First-principles data

Compound, Space group, Method, Unit cell volume [Å³], Number of atoms in the cell, Volume per atom [Å³]
HfSn2S4Se2, P-3m1, BEEF-vdW, 237.8, 9, 26.42